CrTc₉As₁₉Te (space group Pm, monoclinic) by r²SCAN+rVV10 => net moment m per formula unit 5.79 μ_B